First-principles data

Q: What does r2SCAN give for ZrCuP (space group I4/mmm)?
A: The optical dielectric constant (real part, 633 nm) is 5.6 and the Im(ε) at 633 nm is 17.

Task: estimate the r2SCAN result for MgRh4Zn2Ga (space group P4/mmm).
Answer: volume 14 Å³/atom

Task: estimate the r²SCAN+rVV10 result for Ni(BrO4)2·6H2O (space group P-3).
Answer: E_VBM − E_VBM(opposite spin) 0.13 eV and width of the fully spin-polarized energy window above the CBM 0.01 eV

Task: estimate the BEEF-vdW result for LiNbIrGa (space group F-43m).
Answer: volume 15 Å³/atom